DFT results

Within r2SCAN, InAlTe2IBr [P3m1] is found to have an ε_elec from r2SCAN of 5.44.

Within r2SCAN, Ga₂Co₃Ge₂ [Immm] is found to have a CIELAB lightness L* of 73, a redness (a*) of 0.00, a yellowness (b*) of 5 and a CIELAB chroma C* of 5.

Within r2SCAN, Au₄SrBa₅ [C2/m] is found to have a ħω_p of 2.31 eV, a √⟨v_F²⟩ of 3.66 ×10⁵ m/s, a resistivity–mean free path product (ρλ) of 35.3 ×10⁻¹⁶ Ω m², a smallest principal plasma frequency of 2.15 eV, a ħω_p (max) of 2.49 eV and a resistivity × MFP along the best axis of 30.0 ×10⁻¹⁶ Ω m².

KCsC₂ [Pnma] was studied in HSE06, where its calculated band-gap energy equals 4.75 eV.

UOs3B2 [P6/mmm] was studied in r2SCAN, where its shear modulus of elasticity equals 166 GPa, its Young's modulus equals 420 GPa, its Poisson's ratio equals 0.26, its ρ_calc equals 17.5 g/cm3, its bulk modulus of elasticity equals 294 GPa and its elastic anisotropy (universal index) equals 0.01.

Within r2SCAN, Rb₂CdSe₂O₆ [R3̄m] is found to have a shear modulus of elasticity of 22.5 GPa, a Young's modulus of 58.5 GPa, a Poisson's ratio of 0.30, a ρ_calc of 4.73 g/cm3, a bulk modulus of elasticity of 47.3 GPa and an elastic anisotropy (universal index) of 0.89.

YSbO₄ [P1̄] (temperature: 300) was studied in HSE06, where its largest eigenvalue of the κ_l tensor at 300 K (HSE06 + BTE) equals 6.24 W/(m·K), its orientation-averaged phonon thermal conductivity at 300 K excluding phonon-isotope scattering (BTE with the HSE06 hybrid functional) equals 5.49 W/(m·K), its four-phonon scattering rate normalized to the total rate for heat-carrying phonons at 300 K (BTE at the HSE06 level) equals 6.6 %, its MFP below which phonons contribute 50% of κ_lat at 300 K (HSE06, BTE) equals 34.5 nm, its aa component of the lattice thermal conductivity tensor at 300 K (phonon Boltzmann equation, DFT-HSE06) equals 6.04 W/(m·K) and its bb component of the lattice thermal conductivity tensor at 300 K (BTE with HSE06 force constants) equals 5.87 W/(m·K).

Within r2SCAN+rVV10, C16H13N3O [Pc] is found to have a m*_DOS (electrons) of 3.1 m_e, a conduction band effective density of states N_c at 300 K of 1.4e+20 cm^-3, an energy offset of the second conduction band from the first of 0.00 eV, a hole effective mass of 13 m_e, a m*_DOS,h of 8.4 m_e and a N_V (300 K) of 6.1e+20 cm^-3.

Within r2SCAN+rVV10 shifted to the HSE06 gap, CrNiRb₂S₄ [Fddd] is found to have a long-wavelength limit of the optical refractive index n_∞ of 2.62, an ε_∞ of 6.85, a RI at 589 nm of 2.89, a Δn(λ → ∞) of 0.769, an optical birefringence at 589 nm of 1.520 and a direct absorption edge (α = 1 μm⁻¹) of 1.27 eV.

SnGaMn [I4mm] ((001) plane strained biaxially by +1.5%, remaining dimensions unchanged) was studied in PBEsol, where its net spin moment equals 0.00 μB per atom.

SnZnCo₂ [Fm3̄m] (+1.6% biaxial strain parallel to (110)) was studied in HSE06, where its density of electronic states g(E) within roughly 0.2 eV on either side of the Fermi level equals 0.486 states/eV per atom, its spin polarization near the Fermi level equals -66.83 % and its largest local spin magnetic moment μ_spin equals 1.813 μ_B.

Within r2SCAN, Sr₂H₃Cl [P3̄m1] is found to have an energy offset between the first and second valence bands of 2.82 eV.

NiRu₂Si [P4/mmm] was studied in r2SCAN, where its interband part of Im ε(ω) at a photon energy of 3 eV equals 17 and its interband part of Im ε(ω) at a photon energy of 5 eV equals 8.9.

Within r2SCAN, Ca3MgHf3ZrO12 [R3] is found to have a compression modulus of 143 GPa.

FeMo6Se8 [P1] was studied in r2SCAN shifted to the HSE06 gap, where its long-wavelength limit of the optical refractive index n_∞ equals 4.90, its ε_∞ equals 24.0, its RI at 589 nm equals 4.04, its Δn(λ → ∞) equals 0.676, its optical birefringence at 589 nm equals 0.677 and its direct absorption edge (α = 1 μm⁻¹) equals 0.50 eV.

Pt2In3 [P-3m1] was studied in r2SCAN, where its lattice constant a equals 4.569 Å, its cell parameter along the c axis equals 5.585 Å, its ρ_calc equals 12.08 g/cm3, its avg. NN distance r_NN equals 2.737 Å and its average distance from Pt to its 11 nearest neighbors equals 2.917 Å. In experiments on it, a = 4.53, c = 5.51 Å (D5_13).

Within r2SCAN+rVV10, amorphous 57.1SiO₂·14.3Al₂O₃·28.6TiO₂ (remark: a learned potential made the glass; this method failed its lab check; its conductivities tend to be low) is found to have a κ_AF at 300 K of 0.918 W/(m·K) and a thermal diffusivity (300 K) of 0.477 mm²/s.

Zr₂Hf₂N₃ [C2/m] was studied in r2SCAN, where its elastic stiffness C44 equals 130 GPa, its elastic stiffness C55 equals 103 GPa, its elastic stiffness C66 equals 129 GPa, its elastic stiffness C15 equals 33.6 GPa, its elastic stiffness C25 equals 3.6 GPa and its elastic stiffness C35 equals -1.1 GPa.

Within PBEsol, Sn₃Sr₄O₁₀ [I4/mmm] is found to have an electron band mass of 0.30 m_e.

a Mo₃Ge contact to GaN(101̄0) was studied in r2SCAN with HSE06 band edges (remark: this method failed its lab check), where its n-type SBH equals 0.91 eV and its p-type SBH equals 2.24 eV.

Within HSE06, BaSm2Se4 [Pnma] is found to have an ε_∞ of 6.11, a refractive index n of 2.47, a n_max − n_min of 0.072, a below-gap reflectance of 0.180 and a clamped-ion polarisability of 31.3 Å³ per formula unit.

Ag₃LaCl₆ [R3̄] was studied in r2SCAN, where its r2SCAN gap without SOC equals 3.58 eV.

Within r2SCAN, LaCa₂SbN [P4/mmm] is found to have a volume-normalized absorption cross section of a small nanosphere in water (400–700 nm) of 6.3 μm²/μm³ and a volume-normalized absorption cross section of a small nanosphere in water (700–1350 nm) of 19 μm²/μm³.

Within r2SCAN, Sr3CaTi4O12 [C2] is found to have a principal component of the electric field gradient at the calcium site of 0.82 ×10²¹ V/m², an electric field gradient asymmetry η at the calcium nucleus of 0.55, an unsigned quadrupole coupling constant (QCC) of Ca of 0.813 MHz and a highest Ca NQR frequency of 0.169 MHz.